Calculated properties

- trigonal Zr2C (space group P-3m1): r2SCAN resistivity times mean free path along worst axis 32.0 ×10⁻¹⁶ Ω m²
- Ho5Au2Bi (space group I4/mcm): r2SCAN shear modulus 27.1 GPa, Young's modulus 71.8 GPa, Poisson ratio 0.33, density 11.3 g/cm³, hydrostatic bulk modulus 68.6 GPa, universal anisotropy index 0.73
- monoclinic RbTl2WF6 (space group C2/m): r2SCAN+U field gradient Vzz (W) -7.25 ×10²¹ V/m², field gradient's asymmetry (W) 0.76
- monoclinic POF (space group P21): r2SCAN + SOC valence spin splitting 0.00 meV, conduction spin splitting 10 meV, conduction spin splitting coefficient α 0.05 eV Å
- amorphous SiN:H (41 at.% Si, 21 at.% N and 38 at.% H, mass density 2.170 g cm⁻³): r2SCAN with HSE06's shift (remark: a learned potential made the glass; this method failed a lab check: refractive index) refractive index at 633 nm 2.383
- SiO2 (01-11) [P3221] grown on Xe (110) [Fm-3m]: r2SCAN+rVV10 shortest distance across 3.35 Å
- trigonal Hf2(CN2)N2 (space group P-3m1): HSE06 volume 12.3 Å³/atom
- half-Heusler TiIrSb, p-type carriers: r2SCAN + SOC (remark: The undoped crystal's own electrons and holes change the coefficient by 10 μV/K or more up to 10¹⁹ per cm³ at 900 K, and the second set's often at heavier doping and lower temperature too. Those values hang on the gap, and on giving electrons and holes the same relaxation time. HSE06 gives these bands a gap of 1.59 eV) highest power factor over relaxation time (300 K) 9.8 ×10¹⁰ W/(m K² s), highest power factor over relaxation time (600 K) 37 ×10¹⁰ W/(m K² s), highest power factor over relaxation time (900 K) 71 ×10¹⁰ W/(m K² s)
- monoclinic Ag2CdGeTe2Se2 (space group C2): r2SCAN + SOC (remark: The undoped crystal's own electrons and holes change the coefficient by 10 μV/K or more up to 10¹⁹ per cm³ at 600 K and up to 10²⁰ at 900 K, and the second set's often at heavier doping and lower temperature too. Those values, of which some even have their sign reversed, hang on the gap, and on giving electrons and holes the same relaxation time. r2SCAN usually makes a gap too narrow. HSE06 gives these bands a gap of 0.67 eV) undoped Seebeck coefficient with scattering by density of states (300 K) -432 μV/K, undoped Seebeck coefficient with scattering by density of states (600 K) -209 μV/K, undoped Seebeck coefficient with scattering by density of states (900 K) -137 μV/K
- amorphous Ge26As5Te44Se25: r2SCAN+rVV10 (remark: a learned potential made the glass) density 4.986 g/cm³, Young's modulus 20.176 GPa, mean coordination 2.617, mean bond length 2.561 Å, formation energy -0.028 eV/atom
- GaAs (100) [F-43m] grown on LiOH (001) [P4/nmm]: r2SCAN+rVV10 work of separation 0.37 J/m², shortest distance across 1.98 Å, interface dipole 2.78 eV
- rhombohedral Hg4ZnS4Se (space group R3m): Stillinger-Weber (force field) elastic constant C44 23.23 GPa, Poisson's ratio (Hill average) 0.335, longitudinal speed of sound in a polycrystal 3.800 km/s, transverse speed of sound in a polycrystal 1.894 km/s, elastic Debye temperature 217.3 K